{"formula": "C6H8MnO4", "sg": "C2/c", "case": "(11-1) surface plane, outermost layer H, subsurface H and MnHO", "xc": "r2SCAN+rVV10", "depth of empty surface states below the conduction band minimum [eV]": 0.11, "half the trace of the surface stress tensor (tensile positive) [N/m]": 0.0}
{"formula": "AlGaSb2(001)–TaB2 interface", "xc": "r²SCAN", "areal energy density of the interface [J/m^2]": 1.42}
{"formula": "Ir2Y2Sr", "sg": "I4/mmm", "xc": "r²SCAN", "plasma frequency ω_p [eV]": 2.59, "rms band velocity at the Fermi level [×10⁵ m/s]": 4.46, "λ × ρ_0 [×10⁻¹⁶ Ω m²]": 34.2, "ω_p,min [eV]": 2.59, "ω_p,max [eV]": 2.61, "product of bulk resistivity and mean free path (ρ_0λ) along the optimal axis [×10⁻¹⁶ Ω m²]": 33.0}
{"formula": "BaZn3B2O6F2", "sg": "P-3", "case": "(0001) surface plane, outermost layer a half layer of Ba, subsurface F, from the bulk band edges", "xc": "HSE", "E_vac − E_CBM [eV]": 0.4}